Calculations on tetragonal ZnGa3As4 (I-42m) with r2SCAN meta-GGA yield a volume of the conventional unit cell (Z = 2) of 361.1 Å³ and a volume per atom of 22.57 Å³.
Calculations on KZn4Sb3O12 (R3) with r2SCAN meta-GGA yield a conventional cell volume (hexagonal axes) of 751.2 Å³ and a number of atoms in the cell of 60.
With HSE06+D3, we obtain for triclinic ZnAsO2F (P1) a unit-cell volume (10 atoms) of 143.4 Å³.
With PET-OMAD-S (machine-learned potential), we obtain for trigonal YScGaN3 (P3m1) a unit cell volume of 69.43 Å³ and a number of formula units Z of 1.
Calculations on monoclinic Cu2GeS3 (Cm) with GGA-PBEsol yield a unit cell volume (12 atoms) of 215.7 Å³ and a volume per atom of 17.97 Å³.
With MS2, we obtain for CuAgCl2 (P-4m2) a unit cell volume of 90.49 Å³, a number of formula units Z of 1 and a volume per atom of 22.62 Å³.
Calculations on trigonal Ga5AlN6 (P3m1) with PET-OMAD-S+D3(BJ) (machine-learned potential) yield a unit cell volume (12 atoms) of 132.5 Å³.
With SCAN+rVV10, we obtain for triclinic Ra3Sr3S2O4 (P-1) a unit cell volume (Z = 1) of 286.4 Å³.
Calculations on rhombohedral LuAuTe2 (R-3m) with GGA-PBEsol yield a unit cell volume (hexagonal axes, 12 atoms) of 320.1 Å³.
With BEEF-vdW, we obtain for NbWTe4 (P2/m) a conventional cell volume of 166.3 Å³ and a number of formula units Z of 1.
With r2SCAN meta-GGA, we obtain for monoclinic Na2ScSbTe4 (P2/m) a cell volume V (8 atoms) of 243.7 Å³.
With DFT-LDA, we obtain for ZrO2 (P42/nmc) a cell volume of 64.07 Å³ and a number of formula units Z of 2.
With MACE-MPA-0 (machine-learned potential), we obtain for orthorhombic BaSrZr2O6 (Imm2) a unit cell volume of 298.4 Å³ and a number of formula units Z of 2.
With DFT-LDA, we obtain for orthorhombic Ti5Si (Cmmm) (remark: doubtful: it relaxed to a cell whose proportions differ from the given one's by over 8%) a unit-cell volume of 181.6 Å³ and a number of atoms in the cell of 12.
With r2SCAN+rVV10, we obtain for orthorhombic ZrCl4 (Cmmm) a volume of the conventional unit cell of 265.3 Å³ and a number of formula units Z of 2.
Calculations on orthorhombic LiGaS2 (Pna21) with r2SCANh yield a unit cell volume (Z = 4) of 320.5 Å³ and a volume per atom of 20.03 Å³.
With PET-OMAD-S (machine-learned potential), we obtain for Mg3Y4Ga (P4/mmm) a cell volume V of 202.1 Å³ and a number of formula units Z of 1.
Calculations on orthorhombic ordered Ba1.5Sr0.5Si3 (Amm2) with GGA-PBEsol yield a unit-cell volume of 517.6 Å³ and a number of atoms in the cell of 20.
Calculations on 2H-SnS2 (P-3m1) with r2SCAN+D3(BJ) yield a conventional cell volume of 68.90 Å³ and a number of formula units Z of 1.
With HSE06 hybrid DFT, we obtain for hexagonal RbCdP (P63/mmc) a unit cell volume (Z = 2) of 182.5 Å³.
Calculations on monoclinic InGa2Al2P5 (Cm) with GGA-PBE yield a volume of the unit cell of 436.5 Å³, a number of formula units Z of 2 and a volume per atom of 21.82 Å³.
Calculations on trigonal Zr2SnPtS8 (P3m1) with rVV10 yield a volume of the unit cell (12 atoms) of 266.2 Å³.
With r2SCAN meta-GGA, we obtain for Ti2TaBi (P4/mmm) a unit-cell volume of 75.21 Å³ and a number of atoms in the cell of 4.
With r2SCAN meta-GGA, we obtain for cubic ScHfRh2 (Fm-3m) a volume of the conventional unit cell of 270.6 Å³ and a number of atoms in the cell of 16.
Calculations on Ba2SrPb2Sn4 (C2/m) with r2SCAN+rVV10 yield a unit cell volume of 630.0 Å³ and a number of atoms in the cell of 18.
With SevenNet-l3i5 (machine-learned potential), we obtain for cubic K2ZrTaO6 (Fm-3m) a conventional cell volume (40 atoms) of 564.3 Å³.
Calculations on rhombohedral InTlCl6 (R-3) with GGA-PBEsol yield a volume of the conventional unit cell (hexagonal axes) of 601.7 Å³ and a number of atoms in the cell of 24.
With SevenNet-l3i5+D3(BJ) (machine-learned potential), we obtain for orthorhombic In2AlN3 (Immm) a cell volume of 136.0 Å³ and a number of atoms in the cell of 12.
With optB88-vdW+U, we obtain for rhombohedral Mn3MoO6 (R-3) a unit cell volume (hexagonal axes, 60 atoms) of 726.7 Å³.
Calculations on tetragonal ordered W0.5Mo2.5Pt (P-4m2) with PET-OMat-S (machine-learned potential) yield a unit cell volume (8 atoms) of 125.7 Å³ and a volume per atom of 15.72 Å³.
With r2SCAN+rVV10, we obtain for monoclinic Li2Ga2TeSe3 (C2) a volume of the conventional unit cell of 391.7 Å³ and a number of formula units Z of 2.
With r2SCAN meta-GGA, we obtain for orthorhombic CuNb29N50 (Amm2) a unit-cell volume of 2062 Å³, a number of formula units Z of 2 and a volume per atom of 12.89 Å³.